r2SCAN gives ScGa3O6 (P21/m) a density of 5.23 g cm⁻³ and an energy relative to the most stable decomposition products of 7 meV per atom. r²SCAN+rVV10 predicts that CdAg₆Cl₈ (Fm-3m) has a density of 5.24 g cm⁻³, an energy relative to the most stable decomposition products of 4 meV per atom and an E_coh per atom of 2.88 eV/atom. r²SCAN+rVV10 predicts that LaP₂O₆F (P-1) has a density of 3.97 g cm⁻³ and an E_coh per atom of 5.90 eV/atom. r²SCAN+U gives NiFeHfO5 (P21/c) a density of 7.49 g cm⁻³ and an energy relative to the most stable decomposition products of 68 meV per atom. r2SCAN predicts that TiIn₂O₃ (Pnma) has a density of 5.06 g cm⁻³, an energy relative to the most stable decomposition products of 111 meV per atom and an E_coh per atom of 5.07 eV/atom. r2SCAN predicts that AlGaTe₂ (P-6m2) has a density of 4.53 g cm⁻³, an energy relative to the most stable decomposition products of 16 meV per atom and an E_coh per atom of 3.20 eV/atom. r²SCAN+rVV10 predicts that Sn₂ZnCdSb₄ (I-4) has a density of 5.73 g cm⁻³, an energy relative to the most stable decomposition products of 4 meV per atom and an E_coh per atom of 2.70 eV/atom. r2SCAN predicts that Al₃Fe₇ (C2/m) has a density of 6.38 g cm⁻³, an energy relative to the most stable decomposition products of 35 meV per atom, an E_coh per atom of 4.52 eV/atom and a density of states at the Fermi energy of 0.41 per eV per atom. r2SCAN predicts that Cd₄Ag₁₅O₂₀ (R3) has a density of 7.58 g cm⁻³, an energy relative to the most stable decomposition products of 22 meV per atom, an E_coh per atom of 3.03 eV/atom and a density of states at the Fermi energy of 0.37 per eV per atom. r2SCAN predicts that Ag2WSe4 (I-42m) has a density of 6.00 g cm⁻³, an energy relative to the most stable decomposition products of 44 meV per atom and an E_coh per atom of 3.69 eV/atom. r2SCAN predicts that AlCu₃ (I4/mmm) (without spin polarization) has a density of 7.52 g cm⁻³, an E_coh per atom of 4.02 eV/atom and a density of states at the Fermi energy of 0.306 per eV per atom. rev-vdW-DF2 gives Y6C3Se2 (C2/m) a density of 5.22 g cm⁻³. r2SCAN gives amorphous Fe₆₅Zr₈Ga₆P₂₁ alloy (at.%) (remark: a learned potential made the glass) a density of 6.99 g cm⁻³. r²SCAN+U predicts that PtNi₂O₄ (P222₁) has a density of 8.17 g cm⁻³ and an energy relative to the most stable decomposition products of 30 meV per atom. Measurements on MnAl (τ (L1_0), P4/mmm) find a density of 5.2 g/cm³. r2SCAN gives MnAl (P4/nmm) a density of 4.81 g cm⁻³, an energy relative to the most stable decomposition products of 169 meV per atom, an E_coh per atom of 3.57 eV/atom and a density of states at the Fermi energy of 0.40 per eV per atom. r2SCAN gives half-Heusler PtScSb (F-43m) a density of 9.37 g cm⁻³ and an energy relative to the most stable decomposition products of -268 meV per atom. PBEsol gives Mn4Fe3CoAl4 (I4mm) a density of 6.742 g cm⁻³, a mean nearest-neighbor separation of 2.393 angstrom, a cell length a of 3.944 angstrom, a lattice parameter c of 17.55 angstrom, an average bond length from Fe to its 8 closest atoms of 2.432 angstrom and an average bond length from Co to its 8 closest atoms of 2.424 angstrom. r2SCAN predicts that Fe₁₃Mn₃ (Amm2) has a density of 7.65 g cm⁻³, an energy relative to the most stable decomposition products of 76 meV per atom, an E_coh per atom of 4.32 eV/atom and a density of states at the Fermi energy of 0.73 per eV per atom. r2SCAN gives Sc₂PdBaO₆ (P2₁/c) a density of 5.21 g cm⁻³, an energy relative to the most stable decomposition products of 79 meV per atom and an E_coh per atom of 5.81 eV/atom. r²SCAN+rVV10 predicts that a-O₆₆.₆₇Sn₃₃.₃₃ (remark: a learned potential made the glass) has a density of 6.44 g cm⁻³. When unstrained InSb (F-43m) is measured, the density is 5.775 g/cm³ (298 K). r2SCAN gives InSb (+1% equibiaxial strain in (001)) a density of 5.521 g cm⁻³, a mean nearest-neighbor separation of 2.849 angstrom, a distance from indium to the closest atom in its first coordination shell of 2.849 angstrom, a largest In–ligand distance in the first coordination shell of 2.849 angstrom and an ε⊥ (normal to the (001) plane) of -1.062 %. r2SCAN gives Ti2TaGe2 (P4/mbm) a density of 8.75 g cm⁻³, an energy relative to the most stable decomposition products of -1 meV per atom, an E_coh per atom of 5.66 eV/atom and a density of states at the Fermi energy of 0.43 per eV per atom. r²SCAN+rVV10 predicts that TiCd₁₄Se₁₆ (Pma2) has a density of 5.46 g cm⁻³, an energy relative to the most stable decomposition products of 39 meV per atom and an E_coh per atom of 2.90 eV/atom. HSE06+D3 gives H₄GeNI₃ (R3) a density of 3.478 g cm⁻³, a mean nearest-neighbor separation of 1.771 angstrom and a cell length a of 8.071 angstrom. r2SCAN predicts that NbRbN₂ (Pbca) has a density of 4.42 g cm⁻³, an energy relative to the most stable decomposition products of -230 meV per atom and an E_coh per atom of 5.19 eV/atom. r2SCAN gives CoCu₂O₄ (C2/m) a density of 6.20 g cm⁻³, an energy relative to the most stable decomposition products of 163 meV per atom, an E_coh per atom of 4.18 eV/atom and a density of states at the Fermi energy of 0.24 per eV per atom. r²SCAN+U gives Ba₈Cu₄BO₃₂As₆Cl (Pm) a density of 4.44 g cm⁻³. Experimentally, LiF (Fm-3m) has a density of 2.64 g/cm³ (NaCl type) and a cohesive energy of 4.26 eV per atom (NaCl structure). r2SCAN predicts that LiF has a density of 2.71 g cm⁻³, an energy relative to the most stable decomposition products of -764 meV per atom and an E_coh per atom of 4.40 eV/atom. r2SCAN predicts that Sn₇Os₃ (Im-3m) has a density of 11.10 g cm⁻³, an energy relative to the most stable decomposition products of 52 meV per atom, an E_coh per atom of 4.67 eV/atom and a density of states at the Fermi energy of 0.56 per eV per atom. r2SCAN gives ZrHf₂FeN₅ (Cm) a density of 8.94 g cm⁻³, an energy relative to the most stable decomposition products of 23 meV per atom, an E_coh per atom of 6.68 eV/atom and a density of states at the Fermi energy of 0.06 per eV per atom. r2SCAN predicts that In₆TeSe₃S₄ (P1) has a density of 5.674 g cm⁻³, a mean nearest-neighbor separation of 2.697 angstrom, a cell length a of 6.778 angstrom, a b-axis lattice constant of 7.840 angstrom, a lattice parameter c of 7.901 angstrom and an average bond length from Se to its 4 closest atoms of 2.777 angstrom. r2SCAN predicts that MgLa₆Si₂ (Immm) has a density of 5.25 g cm⁻³, an energy relative to the most stable decomposition products of 27 meV per atom, an E_coh per atom of 4.25 eV/atom and a density of states at the Fermi energy of 0.81 per eV per atom.